Computed values

(111)-oriented ordered IrGa0.5Al0.5 surface [P4/mmm], sites: 2
functional: RPA, on RPBE's structures
adsorption energy of CO in the random phase approximation: -1.61 eV